Simulation summary

Al27Ni4Fe2 in P1, #1 by r²SCAN -> energy above the convex hull 2 meV per atom, cohesion energy 4.04 eV per atom, DOS at the Fermi level 0.24 per eV per atom, bare Sommerfeld coefficient 19.1 mJ/(mol K²), calculated density 3.64 g/cm³